- Mg2Hg2S3Se [R3m], -1% biaxial strain in the (11-20) plane: MACE-MPA-0 (machine-learned potential) lowest optical-branch frequency at the BZ center (negative for an imaginary mode) 18.76 cm⁻¹